First-principles data

[GGA-PBEsol] orthorhombic Al2Ga3In2Sb7 (Imm2, #44), neutral interstitial Al, calculated in a cell of 28 atoms (remark: doubtful): net spin moment of the cell = 0.100 μB, largest spin moment on one atom = 0.019 μB
[r²SCAN] orthorhombic LaMg5Sn2 (Immm, #71): plasma frequency = 3.29 eV, rms Fermi velocity = 5.41 ×10⁵ m/s, resistivity times mean free path = 26.9 ×10⁻¹⁶ Ω m², lowest plasma frequency = 2.03 eV, highest plasma frequency = 4.12 eV, resistivity times mean free path along best axis = 19.3 ×10⁻¹⁶ Ω m²
[r²SCAN] rhombohedral Al3Er2N5 (R-3m, #166) (remark: 4f levels left out): computed least direct gap = 2.27 eV
[r²SCAN] tetragonal AgLa2Zn7 (P-4m2, #115): interband ε2 (0.5 eV) = 97, interband ε2 (0.75 eV) = 52, interband ε2 (1 eV) = 37, interband ε2 (1.25 eV) = 27, interband ε2 (1.5 eV) = 21, interband ε2 (2 eV) = 14
[r²SCAN] Sr2Pt4GeSi3 (P-4m2): unscreened plasma energy of free electrons = 4.91 eV, least unscreened plasma energy over polarisations = 2.79 eV, lowest plasmon = 16.06 eV, plasmonic quality −ε1/ε2 at 633 nm = 0.93, sunlight absorbed by an opaque piece = 34 %, daylight through a 10 nm film = 39 %
[HSE06+SOC] rhombohedral ordered GeTe0.75Se0.25 (R3m, #160), n-type carriers: Seebeck coefficient at 300 K (doping 1e+18 per cm³) = -402 μV/K, Seebeck coefficient at 300 K (doping 1e+19 per cm³) = -211 μV/K, Seebeck coefficient at 300 K (doping 1e+20 per cm³) = -58 μV/K
[r²SCAN shifted to the HSE06 gap] monoclinic LiMg2S4Sc (P2/m, #10): computed onset above band gap = 0.48 eV, onset of direct absorption at 10 per μm = 3.90 eV, direct absorption at 589 nm = 0.00 per μm, efficiency of an ideal solar cell 0.5 μm thick by direct absorption = 7.3 %
[r²SCAN+rVV10] monolayer PtTe2 on 1T-TaS2: unrelaxed work of separation = 0.328 J/m², spacing = 3.31 Å, work function of the contact = 5.21 eV, change of vacuum level on adding the sheet = -0.445 eV
[HSE06+SOC] orthorhombic Ba6H26Mg7 (Immm, #71), n-type carriers: highest power factor over relaxation time (300 K) = 8.9 ×10¹⁰ W/(m K² s), highest power factor over relaxation time (600 K) = 15 ×10¹⁰ W/(m K² s), highest power factor over relaxation time (900 K) = 19 ×10¹⁰ W/(m K² s)
[r²SCAN] orthorhombic CuGeY2 (Amm2, #38): volume = 22.6 Å³ per atom
[r²SCAN+U] Sr15BeCo8Nb8O48 (P1): bulk modulus = 182 GPa
[PET-OMAD-S (machine-learned potential)] tetragonal Al2In2N5Y (I-4m2, #119): formation energy = -0.80 eV per atom